Q: What does r2SCAN give for In$_5$Sb [Cmmm]?
A: The free-carrier plasma energy without interband screening is 7.29 eV, the minimum Drude plasma frequency over polarization directions is 5.94 eV, the lowest plasmon frequency is 11.78 eV, the LSPR quality factor −ε′/ε″ (λ = 633 nm) is 1.6, the percentage of solar radiation absorbed by an opaque slab is 15 % and the daylight transmission at 10 nm thickness is 14 %.

Q: What does r2SCAN give for La$_2$Ir$_3$CuGa$_4$ [P-4m2]?
A: The reflectance at 450 nm is 54 %, the reflectance at 550 nm is 56 %, the reflectance at 633 nm is 51 % and the reflectance at 650 nm is 52 %.

Task: estimate the r2SCAN result for Sc8Co2Bi [C2/m].
Answer: 6p orbital population per Bi atom (occupied states) 4.1 and normalized first moment of the occupied Bi 6p projected density of states about E$_F$ -3.40 eV

Task: estimate the r2SCAN result for a (310)-oriented LaMg$_4$Cu$_2$ surface [P4$_2$/mnm].
Answer: E$_{surf}$ 0.98 J/m^2

Task: estimate the Eliashberg theory (on r2SCAN's linear response, with PBEsol's spin-orbit correction) result for ScMgTl [P63/mmc].
Answer: Sommerfeld constant from r2SCAN with any spin-orbit coupling correction included 1.33 mJ/(mol K²), superconducting transition temperature from anisotropic Eliashberg theory in r2SCAN, including any correction for spin-orbit coupling 0.0 K, electron-phonon coupling constant 0.10, T$_c$ (isotropic Migdal–Eliashberg) 0.0 K, λ × mean-squared phonon energy from r2SCAN (SOC correction included, if any) 39 meV² and logarithmic average phonon frequency ω$_{log}$ in r2SCAN, including any spin-orbit correction 15.4 meV

Task: estimate the r2SCAN result for a (100)-oriented Co$_2$Ni$_3$Cu surface [P4/mmm] (half a layer of Co$_2$Cu termination above 3 Ni).
Answer: isotropic part of the surface stress tensor (positive for tension) 1.7 N/m

Q: What does HSE06 give for Pd$_6$CuAu$_2$Zn$_3$ [Cmmm]?
A: The V/N is 14.8 A^3/atom.

Task: estimate the r2SCAN result for V$_4$WFe [P4/mmm].
Answer: product of resistivity and electron mean free path along the least favourable axis 25.2 ×10⁻¹⁶ Ω m²

Task: estimate the r2SCAN result for a Mn-on-Ni substitution ($\mathrm{Mn_{Ni}}$) in V$_7$Ni [I4/mmm] (1 in 4).
Answer: DOS within ~0.4 eV of E$_F$ 1.095 states/eV per atom

Q: What does r2SCAN+rVV10 give for CdSeO$_3$·H$_2$O [Pnma]?
A: The K$_0$ is 31 GPa.

Task: estimate the r2SCAN result for a (100)-oriented W$_2$Re surface [C2/m].
Answer: E$_{surf}$ 3.35 J/m^2

Q: What does r2SCAN give for NaLiO [Cmmm] (remark: doubtful: the cell and its end members may not have kept one structure)?
A: The energy of mixing ΔE$_{mix}$ (reference states: Li$_2$O and Na$_2$O, both in space group P42/mnm) is 34.81 meV atom⁻¹.